{"formula": "CsBaAuHg3", "sg": "P3m1", "xc": "DFT-PBEsol", "intrinsic resistivity at 300 K [uOhm cm]": 89.5}